Calculated properties

compound  space group  method  result
MgWRu₂  Fm3̄m  r²SCAN  W 5d PDOS per atom integrated over occupied states 4.8; EF-referenced center of mass of the occupied W 5d partial DOS -3.63 eV; Ru 4d PDOS per atom integrated over occupied states 7.5; EF-referenced center of mass of the occupied Ru 4d partial DOS -2.98 eV
2H-MoTe₂  P6₃/mmc  r²SCAN+rVV10  Mo 4d PDOS per atom integrated over occupied states 5.4; band center ε_4d − E_VBM of occupied Mo states -2.31 eV; Te 5s PDOS per atom integrated over occupied states 1.8; band center ε_5s − E_VBM of occupied Te states -11.34 eV; Te 5p PDOS per atom integrated over occupied states 4.1; band center ε_5p − E_VBM of occupied Te states -3.09 eV
PtSn₅Se₄  I4/mmm  r²SCAN+rVV10  Pt 5d PDOS per atom integrated over occupied states 9.1; EF-referenced center of mass of the occupied Pt 5d partial DOS -3.16 eV; Sn 5s PDOS per atom integrated over occupied states 1.8; EF-referenced center of mass of the occupied Sn 5s partial DOS -6.48 eV; Sn 5p PDOS per atom integrated over occupied states 1.9; Se 4p PDOS per atom integrated over occupied states 4.5
La3AlSe6  Cmc21  r²SCAN+rVV10  La 5d PDOS per atom integrated over occupied states 1.7; La 4f PDOS per atom integrated over occupied states 0.2; band center ε_4f − E_VBM of occupied La states -1.09 eV; Al 3p PDOS per atom integrated over occupied states 1.7; Se 4p PDOS per atom integrated over occupied states 4.7; band center ε_4p − E_VBM of occupied Se states -1.76 eV